| compound | symmetry | method | remark | result |
|---|---|---|---|---|
| TiCoIrZn | No. 216 | r2SCAN | - | cell volume V 212.5 Å³; number of atoms in the cell 16 |
| Ba5PdAu2N | Cmc21 | r2SCAN | - | cell volume V 1219 Å³; number of atoms in the cell 36 |
| NaGeSbO5 | C2/c | r2SCAN+rVV10 | - | cell volume V (32 atoms) 390.7 Å³; volume per atom 12.21 Å³ |
| Al2SnTe | No. 122 | HSE06+D3 | - | cell volume V 463.5 Å³; number of atoms in the cell 16; volume per atom 28.97 Å³ |
| ErNi2ScO5 | Cmcm | r2SCAN+U | - | cell volume V 384.5 Å³; number of atoms in the cell 36 |
| Sc2AlN | P63/mmc | r2SCAN | - | cell volume V 129.0 Å³; number of atoms in the cell 8 |
| La2GaSi3 | No. 25 | HSE06 | - | cell volume V 131.5 Å³; number of formula units Z 1 |
| InSnSb | F-43m | LDA | - | cell volume V 370.1 Å³; number of formula units Z 4 |
| Ca2Pd5PtAl4 | No. 65 | PBEsol | - | cell volume V (24 atoms) 418.3 Å³ |
| In4N3Sb | No. 6 | HSE06 | - | cell volume V (Z = 1) 154.0 Å³ |
| CaMnIrO4 | No. 10 | SevenNet-0 (machine-learned potential) | - | cell volume V 95.95 Å³; number of atoms in the cell 7 |
| FeNi3Pt | No. 2 | r2SCAN | - | cell volume V (Z = 2) 119.0 Å³ |
| Ag3CuNi2Sn2 | No. 115 | BLYP | doubtful: it relaxed to a cell whose proportions differ from the given one's by over 8% | cell volume V (8 atoms) 140.1 Å³ |
| La2AlSi | P21/m | r2SCAN+D4 | - | cell volume V 219.5 Å³; number of formula units Z 2 |
| Ge3Sn6C | No. 160 | r2SCAN | - | cell volume V (hexagonal axes, Z = 3) 824.6 Å³ |
| Sc2GeS4 | No. 166 | LDA | - | cell volume V (hexagonal axes) 441.1 Å³; number of atoms in the cell 21; volume per atom 21.01 Å³ |
| ScGaO3 | No. 62 | r2SCAN | - | cell volume V (20 atoms) 201.7 Å³ |
| CaScCu2Ga2 | No. 164 | SevenNet-0 (machine-learned potential) | - | cell volume V (6 atoms) 113.2 Å³ |
| LiTiO(PO4) | Pnma | r2SCAN | - | cell volume V 341.1 Å³; number of atoms in the cell 32 |
| Ga3AlP2As2 | No. 42 | PBEsol | - | cell volume V 685.2 Å³; number of formula units Z 4 |
| Eu2MgWO6 | No. 225 | PBE+U | - | cell volume V 515.2 Å³; number of formula units Z 4 |
| Ba4Ru3O12 | R-3m | r2SCAN | - | cell volume V (hexagonal axes) 778.6 Å³; number of atoms in the cell 57 |
| La2NCl | R-3m | r2SCAN+rVV10 | - | cell volume V (hexagonal axes, Z = 3) 259.9 Å³ |
| GaSbSeS2 | No. 36 | rev-vdW-DF2 | - | cell volume V (20 atoms) 504.2 Å³ |
| PbCrF6 | No. 148 | SevenNet-0 (machine-learned potential) | doubtful: it relaxed to a cell whose proportions differ from the given one's by over 8% | cell volume V (hexagonal axes, 24 atoms) 431.6 Å³ |
| Zr6Fe9Al2Si | No. 193 | r2SCAN | - | cell volume V 542.2 Å³; number of atoms in the cell 36 |
| zirconium disulfide | No. 14 | PBE+D3(BJ) | - | cell volume V (12 atoms) 236.7 Å³; volume per atom 19.72 Å³ |
| Sr2CaInO | P4/mmm | MS-PBEl | - | cell volume V (5 atoms) 137.5 Å³ |
| BaSrSi3 | Amm2 | PET-OMat-S (machine-learned potential) | - | cell volume V 528.7 Å³; number of atoms in the cell 20 |
| C5H8N2O5 | No. 2 | r2SCAN+rVV10 | - | cell volume V 334.8 Å³; number of formula units Z 2; volume per atom 8.370 Å³ |
| Cd6SeSTe4 | P3 | BLYP | - | cell volume V 426.7 Å³; number of formula units Z 1 |
| mercuric fluoride | No. 62 | r2SCAN | - | cell volume V 155.5 Å³; number of atoms in the cell 12 |